First-principles data

Al2MnPo4 (I-42m, No. 121) by r²SCAN+rVV10 -> unit cell volume 475.6 Å³, number of formula units Z 2
antifluorite Be2C by DFT (PBEsol) -> unit cell volume 81.47 Å³, number of formula units Z 4
SnPt2ZrCa (I-4m2, No. 119) by DFT (r2SCAN) -> unit cell volume (10 atoms) 221.0 Å³
ReAl5 (Amm2) by AM05 -> unit cell volume 177.0 Å³, number of atoms in the cell 12, volume per atom 14.75 Å³